Calculated properties

When HfTiCu2Sn4 in P4mm is calculated with r2SCAN meta-GGA, the absorptive part of the interband relative permittivity at 0.5 eV is 50, the absorptive part of the interband relative permittivity at 0.75 eV is 35, the absorptive part of the interband relative permittivity at 1 eV is 24, the absorptive part of the interband relative permittivity at 1.25 eV is 30, the absorptive part of the interband relative permittivity at 1.5 eV is 31 and the absorptive part of the interband relative permittivity at 2 eV is 26. When hexagonal ZrIrSn in P-62m, No. 189 is calculated with r2SCAN meta-GGA, the absorptive part of the interband relative permittivity at 0.5 eV is 3.8, the absorptive part of the interband relative permittivity at 0.75 eV is 8.7, the absorptive part of the interband relative permittivity at 1 eV is 13, the absorptive part of the interband relative permittivity at 1.25 eV is 19, the absorptive part of the interband relative permittivity at 1.5 eV is 22 and the absorptive part of the interband relative permittivity at 2 eV is 20. We ran r2SCAN meta-GGA on hexagonal V4GaSiC2 in P-6m2, No. 187 and found that its absorptive part of the interband relative permittivity at 0.5 eV is 70, its absorptive part of the interband relative permittivity at 0.75 eV is 32, its absorptive part of the interband relative permittivity at 1 eV is 24, its absorptive part of the interband relative permittivity at 1.25 eV is 37, its absorptive part of the interband relative permittivity at 1.5 eV is 24 and its absorptive part of the interband relative permittivity at 2 eV is 17. We ran r2SCAN meta-GGA on rhombohedral Sc8CTe4Se3 in R-3m, No. 166 and found that its absorptive part of the interband relative permittivity at 3 eV is 6.6 and its absorptive part of the interband relative permittivity at 5 eV is 9.0. We ran r2SCAN meta-GGA on tetragonal LaZn2Si2 in I4/mmm, No. 139 and found that its absorptive part of the interband relative permittivity at 3 eV is 20 and its absorptive part of the interband relative permittivity at 5 eV is 7.3. When orthorhombic BaPtBi3 in Pmn2_1, No. 31 is calculated with r²SCAN+rVV10, the absorptive part of the interband relative permittivity at 0.5 eV is 64, the absorptive part of the interband relative permittivity at 0.75 eV is 37, the absorptive part of the interband relative permittivity at 1 eV is 29, the absorptive part of the interband relative permittivity at 1.25 eV is 25, the absorptive part of the interband relative permittivity at 1.5 eV is 24 and the absorptive part of the interband relative permittivity at 2 eV is 18. When Ba2Cu2Ga in Immm is calculated with r2SCAN meta-GGA, the absorptive part of the interband relative permittivity at 3 eV is 7.4 and the absorptive part of the interband relative permittivity at 5 eV is 4.7. We ran r²SCAN+rVV10 on orthorhombic Bi3Se4 in Cmmm, No. 65 and found that its absorptive part of the interband relative permittivity at 3 eV is 18 and its absorptive part of the interband relative permittivity at 5 eV is 3.7. When orthorhombic ScCo2AlC in Cmcm, No. 63 is calculated with r2SCAN meta-GGA, the absorptive part of the interband relative permittivity at 0.5 eV is 51, the absorptive part of the interband relative permittivity at 0.75 eV is 24, the absorptive part of the interband relative permittivity at 1 eV is 29, the absorptive part of the interband relative permittivity at 1.25 eV is 24, the absorptive part of the interband relative permittivity at 1.5 eV is 22 and the absorptive part of the interband relative permittivity at 2 eV is 17. We ran r2SCAN meta-GGA on Ba3Pt2Ag2Zn4 in P-3m1 and found that its absorptive part of the interband relative permittivity at 3 eV is 9.7 and its absorptive part of the interband relative permittivity at 5 eV is 2.8. We ran r2SCAN meta-GGA on orthorhombic Y3Au2In9 in Immm, No. 71 and found that its absorptive part of the interband relative permittivity at 0.5 eV is 75, its absorptive part of the interband relative permittivity at 0.75 eV is 55, its absorptive part of the interband relative permittivity at 1 eV is 46, its absorptive part of the interband relative permittivity at 1.25 eV is 37, its absorptive part of the interband relative permittivity at 1.5 eV is 37 and its absorptive part of the interband relative permittivity at 2 eV is 27. When orthorhombic Nb2Ru2In in Cmcm, No. 63 is calculated with r2SCAN meta-GGA, the absorptive part of the interband relative permittivity at 0.5 eV is 28, the absorptive part of the interband relative permittivity at 0.75 eV is 33, the absorptive part of the interband relative permittivity at 1 eV is 44, the absorptive part of the interband relative permittivity at 1.25 eV is 38, the absorptive part of the interband relative permittivity at 1.5 eV is 31 and the absorptive part of the interband relative permittivity at 2 eV is 34. We ran r²SCAN+rVV10 on CeYbSe3 in Cmcm and found that its absorptive part of the interband relative permittivity at 0.5 eV is 8.5, its absorptive part of the interband relative permittivity at 0.75 eV is 3.7, its absorptive part of the interband relative permittivity at 1 eV is 2.8, its absorptive part of the interband relative permittivity at 1.25 eV is 3.2, its absorptive part of the interband relative permittivity at 1.5 eV is 2.8 and its absorptive part of the interband relative permittivity at 2 eV is 4.9. We ran r2SCAN meta-GGA on tetragonal Zr3Pt12Al in P4/mmm, No. 123 and found that its absorptive part of the interband relative permittivity at 0.5 eV is 24, its absorptive part of the interband relative permittivity at 0.75 eV is 18, its absorptive part of the interband relative permittivity at 1 eV is 16, its absorptive part of the interband relative permittivity at 1.25 eV is 22, its absorptive part of the interband relative permittivity at 1.5 eV is 31 and its absorptive part of the interband relative permittivity at 2 eV is 37. We ran r2SCAN meta-GGA on TiRuRh2 in P4/mmm and found that its absorptive part of the interband relative permittivity at 0.5 eV is 73, its absorptive part of the interband relative permittivity at 0.75 eV is 45, its absorptive part of the interband relative permittivity at 1 eV is 37, its absorptive part of the interband relative permittivity at 1.25 eV is 55, its absorptive part of the interband relative permittivity at 1.5 eV is 43 and its absorptive part of the interband relative permittivity at 2 eV is 43. We ran r2SCAN meta-GGA on AlZr6N4 in Cmcm and found that its absorptive part of the interband relative permittivity at 3 eV is 11 and its absorptive part of the interband relative permittivity at 5 eV is 7.4.